Calculated properties

| crystal | symmetry | theory | result |
|---|---|---|---|
| Ir5La2B4 | Fmmm | r²SCAN | net moment per formula unit 0.00 μB |
| AlCoAg2F7 weberite | - | PBE+U | total spin moment 0.00 μB per formula unit |
| Lu2RuAl | P4/mmm | r²SCAN | magnetic moment 0.00 μB per formula unit |
| PdBe2 | Fd-3m | PBEsol | magnetic moment per formula unit 0.00 μB |